First-principles data

When Sc2Zr (space group #155) is calculated with r2SCAN, the magnon band width is 262 meV. When V2Ni9Cu (space group P4/mmm) is calculated with r2SCAN, the magnon band width is 60 meV.